HSE06 hybrid DFT run on monoclinic Se9V2 (010) surface [C2/c], terminated by 3 Se over 2 Se, from the bulk band edges finished: surface electron affinity χ = 3.99 eV
HSE06 hybrid DFT run on tetragonal As4Cd2GeSi (001) surface [I-4], terminated by half a plane of As over CdGe, from the bulk band edges finished: surface electron affinity χ = 4.31 eV
HSE06 hybrid DFT run on InAlSb2 [I-42d], (001) surface, ending in half a plane of Sb over InAl, from the bulk band edges finished: surface electron affinity χ = 3.68 eV
r²SCAN+rVV10 run on tetragonal ordered CdTe0.5Se0.5 (001) surface [I-42d], terminated by half a plane of Cd over TeSe, from the bulk band edges finished: surface electron affinity χ = 4.42 eV
r2SCAN meta-GGA run on monoclinic O5SZn2 (100) surface [C2/m], terminated by 2 O over Zn, from the bulk band edges finished: surface electron affinity χ = 3.45 eV
r²SCAN+rVV10+SOC run on TlAt [Fm-3m], (001) surface, 3.5 Å film finished: surface electron affinity χ = 3.17 eV
HSE06 hybrid DFT run on triclinic C20H26MnN4O12S2 (011) surface [P-1], terminated by H over H2O and 2 O, from the bulk band edges finished: surface electron affinity χ = 3.75 eV
HSE06 hybrid DFT run on rhombohedral BiLa3O6 (21-34) surface [R-3], terminated by LaO2 over La, from the bulk band edges finished: surface electron affinity χ = 0.23 eV
HSE06 hybrid DFT run on MnInAlTe4 [I-4], (100) surface, ending in half a plane of Te over MnInAl, from the bulk band edges finished: surface electron affinity χ = 4.42 eV
r²SCAN+rVV10 run on tetragonal ordered Ga0.5Al0.5Sb (100) surface [P-4m2], terminated by AlSb over GaSb, from the bulk band edges finished: surface electron affinity χ = 4.10 eV
r2SCAN meta-GGA run on trigonal O6RuSrTa (0001) surface [P312], terminated by half a plane of Sr over 3 O, from the bulk band edges finished: surface electron affinity χ = 2.61 eV
DFT (PBEsol) run on CdZnO2 [Cmc21], (110) surface, 9.1 Å film (remark: doubtful: the cells may differ in a second way, such as a distortion that only some of them made, so their differences needn't come from the stated change) finished: surface electron affinity χ = 5.25 eV
HSE06 hybrid DFT run on trigonal CsF6Fe3O6Se2 (10-12) surface [P-3m1], terminated by F over O, from the bulk band edges finished: surface electron affinity χ = 5.01 eV
WC run on MgZnO2 [Pmc21], (010) surface, 5.6 Å film finished: surface electron affinity χ = 3.04 eV
HSE06 hybrid DFT run on BaMg2Ti2O7 [Imm2], (100) surface, ending in BaMg2Ti2O7 over BaMg2Ti2O7, from the bulk band edges finished: surface electron affinity χ = 1.90 eV
r²SCAN+U run on monoclinic Co2Na7O6Rb (110) surface [C2/m], terminated by half a plane of Rb over Na, from the bulk band edges finished: surface electron affinity χ = 0.67 eV
DFT-LDA run on Pb3CdSSe3 [Cm], (010) surface, 6.3 Å film finished: surface electron affinity χ = 4.38 eV
r²SCAN+rVV10 run on tetragonal Ag2GaInTe4 (101) surface [I-4], terminated by Te over Ga, Te and In, from the bulk band edges finished: surface electron affinity χ = 4.55 eV
HSE06 hybrid DFT run on monoclinic Ag2CdS3SeSi (110) surface [Cm], terminated by half a plane of Se over Cd, from the bulk band edges finished: surface electron affinity χ = 4.04 eV
DFT (PBEsol) run on Ga5P3As2 [Imm2], (100) surface, 7.8 Å film finished: surface electron affinity χ = 4.13 eV
r²SCAN+rVV10 run on triclinic AsIn3Te4Zn (2-10) surface [P1], terminated by ZnIn3AsTe3 over Te, from the bulk band edges finished: surface electron affinity χ = 4.27 eV
HSE06 hybrid DFT run on trigonal BaNbO6V (10-10) surface [P3], terminated by half a plane of BaO2 over V, from the bulk band edges finished: surface electron affinity χ = 3.09 eV
EV93 run on orthorhombic SrTe4Y2 (010) surface [Cmcm], 14.2 Å film finished: surface electron affinity χ = 4.69 eV
HSE06 hybrid DFT run on orthorhombic O3PbZr (100) surface [Amm2], terminated by ZrO2 over PbO, from the bulk band edges finished: surface electron affinity χ = 1.49 eV
HSE06 hybrid DFT run on cotunnite-type Br2Pb (100) surface [Pnma], terminated by Br over Pb and Br, from the bulk band edges finished: surface electron affinity χ = 3.53 eV
r²SCAN+U run on rhombohedral CrFeO3 (01-12) surface [R-3], terminated by 2 O over Fe, from the bulk band edges finished: surface electron affinity χ = 3.93 eV
HSE06 hybrid DFT run on tetragonal Ga2MnSe4 (101) surface [P-42m], terminated by half a plane of GaSe2 over Se, from the bulk band edges finished: surface electron affinity χ = 4.22 eV
r2SCAN meta-GGA run on cubic ordered Ga0.875Al0.125As (100) surface [F-43m], terminated by half a plane of Ga over 4 As, from the bulk band edges finished: surface electron affinity χ = 3.80 eV
r2SCAN meta-GGA run on La2TiO5 [Pnma], (001) surface, ending in O over La, from the bulk band edges finished: surface electron affinity χ = 1.52 eV
r²SCAN+rVV10 run on orthorhombic KP (010) surface [P212121], terminated by K over P and K, from the bulk band edges finished: surface electron affinity χ = 0.54 eV
r²SCAN+rVV10 run on trigonal Te (11-20) surface, terminated by Te over 2 Te, from the bulk band edges finished: surface electron affinity χ = 4.54 eV [expt.: Te (P3121): surface electron affinity = 4.6 eV]
HSE06 hybrid DFT run on orthorhombic AlFeO4Zn (001) surface [Imma], terminated by half a plane of Al2O4 over Zn, from the bulk band edges finished: surface electron affinity χ = 6.12 eV